Computed values

| Crystal | Space group | Theory | Result |
|---|---|---|---|
| PdAgNa2Cl6 | No. 1 | DFT-r2SCAN | hole mass (at 8° from [1−11]) 0.65 m_e; hole mass (at 10° from [1−1−1]) 1.4 m_e; hole mass (at 10° from [11−1]) 2.2 m_e |
| TiGeVO6 | P42nm | r2SCAN+U | hole mass (in the ab plane) 13 m_e; hole mass (along c) 3.6 m_e |
| Fe2Mo3O12 (ferric molybdate) | No. 2 | r2SCAN+U | hole mass (at 11° from the normal to the ac plane) 20 m_e; hole mass (at 11° from [101]) 29 m_e |
| V4Mn5O12 | No. 15 | r2SCAN+U | hole mass (along [10−1]) 8.9 m_e; hole mass (at 26° from the normal to the bc plane) 18 m_e; hole mass (along b) 22 m_e |
| SrCsAsCl6 | No. 149 | r2SCAN+rVV10 | hole mass (in the ab plane) 24 m_e; hole mass (along c) 8.3 m_e |